Computed values

In the lab, NiNb2O6 (Pbcn) shows a band gap of 2.2 eV (columbite-type orthorhombic). orthorhombic nickel niobate [#60] was studied in B3LYP, where its computed band-gap energy equals 4.35 eV.